First-principles data

Ti₅Zn₂C₃ in #166 by DFT (r2SCAN) => crystallographic density D_x 5.18 g/cm3, energy relative to the most stable decomposition products 44 meV/atom, energy of cohesion 5.63 eV per atom, N(E_F) 0.39 per eV per atom
Ag₂IrWO₆ in #5 by DFT (r2SCAN) => crystallographic density D_x 8.37 g/cm3, energy relative to the most stable decomposition products 141 meV/atom, energy of cohesion 4.92 eV per atom, N(E_F) 0.08 per eV per atom
a-GeAsTeSe (atomic ratio Ge:As:Te:Se = 14:15:20:51) by r2SCAN+rVV10 (remark: a learned potential made the glass) => dens. 4.630 g/cm3, Young's modulus 15.272 GPa, average coordination number 2.460, average distance between bonded atoms 2.472 Å, energy of formation ΔE_f -0.071 eV per atom
3R-tungsten diselenide by rev-vdW-DF2 => crystallographic density D_x 9.157 g/cm3, avg. NN distance r_NN 2.544 Å, lattice parameter a 3.305 Å, c-axis lattice parameter 19.66 Å, average of the 3 shortest interatomic distances from the Se site 2.544 Å; vs experimental value: WSe2 (2H, P63/mmc): density = 9.4 g/cm³
CsCl-type TiRu by DFT (r2SCAN) => crystallographic density D_x 8.53 g/cm3, energy relative to the most stable decomposition products -262 meV/atom, N(E_F) 0.23 per eV per atom
Cr₄ZnGaC₂ in #187 by DFT (r2SCAN) => crystallographic density D_x 6.38 g/cm3, energy relative to the most stable decomposition products 39 meV/atom, energy of cohesion 4.22 eV per atom, N(E_F) 0.30 per eV per atom
Ti₄Ir₃ in #139 by DFT (r2SCAN) => crystallographic density D_x 12.07 g/cm3, energy relative to the most stable decomposition products 49 meV/atom, energy of cohesion 6.56 eV per atom, N(E_F) 0.76 per eV per atom
SrGe(PO4)2 in C2/m by r2SCAN+rVV10 => crystallographic density D_x 4.04 g/cm3, energy relative to the most stable decomposition products -26 meV/atom, energy of cohesion 5.57 eV per atom
amorphous NiCaWP alloy (atomic ratio Ni:Ca:W:P = 67:16:5:12) by DFT (r2SCAN) (remark: a learned potential made the glass) => dens. 6.842 g/cm3, energy of formation ΔE_f -0.213 eV per atom
beta-copper aluminum oxide by hybrid DFT (HSE06) => crystallographic density D_x 4.569 g/cm3, avg. NN distance r_NN 1.836 Å, lattice parameter a 5.296 Å, b-axis length 6.450 Å, c-axis lattice parameter 5.214 Å, average of the 4 shortest interatomic distances from the Cu site 2.155 Å; vs experimental value: CuAlO2 (delafossite, R-3m): density = 5.06 g/cm³
Ba₆Hf₃TaMoTcO₁₈ in #186 by DFT (r2SCAN) => crystallographic density D_x 7.85 g/cm3, energy relative to the most stable decomposition products 17 meV/atom, energy of cohesion 6.64 eV per atom
KTmO₂ in #166 by DFT (r2SCAN) => crystallographic density D_x 6.50 g/cm3, energy relative to the most stable decomposition products -160 meV/atom
LiCdAl3Si3O12 in P-3 by DFT (r2SCAN) => crystallographic density D_x 3.22 g/cm3, energy relative to the most stable decomposition products 46 meV/atom, energy of cohesion 5.97 eV per atom
Mg₃ZnSTe₃ in #160 by DFT (r2SCAN) => crystallographic density D_x 3.901 g/cm3, avg. NN distance r_NN 2.614 Å, lattice parameter a 4.357 Å, average of the 4 shortest interatomic distances from the Mg site 2.684 Å
Sr₂MgReO₆ in #12 by DFT (r2SCAN) => crystallographic density D_x 6.53 g/cm3
amorphous FeTaSiB alloy (atomic ratio Fe:Ta:Si:B = 81:6:7:6) by DFT (r2SCAN) (remark: a learned potential made the glass) => dens. 8.173 g/cm3, average coordination number 12.4, average distance between bonded atoms 2.577 Å, energy of formation ΔE_f 0.045 eV per atom